DFT results

## SmCoO$_3$ perovskite, (100) slab, top layer 2 O, then Sm, from the bulk band edges
r²SCAN+U results
remark: 4f levels left out
CBM depth below vacuum: 4.82 eV

## Nb$_2$RuPtSn$_2$ (space group I-42d, no. 122), (110) slab, top layer Nb$_2$RuPtSn$_2$, then Nb$_2$RuPtSn$_2$, from the bulk band edges
HSE06 results
CBM depth below vacuum: 3.60 eV

## Cs$_2$SbOF$_5$ (space group I4mm, no. 107), (100) slab, 12.6-Å-thick slab
PBEsol results
CBM depth below vacuum: 3.02 eV

## Sb$_4$S$_2$SeTe$_3$ (space group Cm, no. 8), atomically thin sheet, layer number N = 1
r²SCAN+D3(BJ) results
remark: doubtful
CBM depth below vacuum: 4.92 eV

## BaCu(SeO$_3$)$_2$ (space group Pmn2$_1$, no. 31), (100) slab, top layer Se, then O, from the bulk band edges
HSE06 results
CBM depth below vacuum: 2.76 eV

## Cu2NiO3 (space group Pmmn), (100) surface, ending in Cu2NiO3 over Cu2NiO3, from the bulk band edges
HSE06 results
CBM depth below vacuum: 2.42 eV

## Y$_2$Si$_2$O$_7$ (space group P2$_1$/m, no. 11), (001) slab, top layer half a plane of Y, then O and 2 O, from the bulk band edges
r²SCAN results
CBM depth below vacuum: 0.04 eV

## MgCdTe2 (space group Amm2), (001) surface, ending in half a plane of Mg over 2 Te, from the bulk band edges
r²SCAN+rVV10 results
CBM depth below vacuum: 2.89 eV

## La$_2$NbO$_5$ (space group I4/m, no. 87), (321) slab, top layer O, then O and LaNbO, from the bulk band edges
r²SCAN results
CBM depth below vacuum: 3.73 eV

## MgAl$_2$Te$_4$ (space group I-4, no. 82), (100) slab, top layer Te, then half a plane of Te and MgAl$_2$, from the bulk band edges
r²SCAN+rVV10 results
CBM depth below vacuum: 3.88 eV

## Rb3V2Br9 (space group P63/mmc), (10-11) surface, ending in Br over Rb, from the bulk band edges
r²SCAN+U+rVV10 results
CBM depth below vacuum: 4.88 eV

## CaCO3 (space group P-1), (001) surface, ending in O over CaC, from the bulk band edges
HSE06 results
CBM depth below vacuum: 0.97 eV

## Ba5Mo2N7 (space group P-1), (111) surface, ending in Ba over Ba, N, N, N, 2 Ba, BaN, N, N and Mo, from the bulk band edges
HSE06 results
remark: The ionisation energy lies outside the usual range, so it may be wrong
CBM depth below vacuum: -0.09 eV

## SrSnO$_3$ (space group R-3c, no. 167), (11-20) slab, 8.6-Å-thick slab
HSE06 results
CBM depth below vacuum: 4.12 eV

## BaMnPF (space group P4/nmm, no. 129), (101) slab, top layer P, then MnF, from the bulk band edges
HSE06 results
CBM depth below vacuum: 2.68 eV

## IrF$_4$ (space group Fdd2, no. 43), (001) slab, top layer IrF$_2$, then 2 F, from the bulk band edges
HSE06 results
CBM depth below vacuum: 5.47 eV